Computed values

crystal & space group & case & method & work function φ [eV] \\
\hline
CoNi$_{3}$Al$_{3}$ (100) surface & Imm2, #44 & 6.6 Å film & r2SCAN+rVV10 & 4.41 \\
InZr$_{4}$N$_{3}$ (10-11) surface & P6$_{3}$/mmc, #194 & outermost layer In, subsurface Zr, Zr, N, ZrN, In, N, Zr, Zr, Zr (out of ZrN), Zr, N, N, N and ZrN & r2SCAN & 3.18 \\
CsCl-type YbIr (110) surface & - & 9.3 Å film & r2SCAN & 3.51 \\
SrIn$_{4}$ (010) surface & C2/m, #12 & outermost layer SrIn$_{4}$, subsurface SrIn$_{4}$ & r2SCAN & 3.67 \\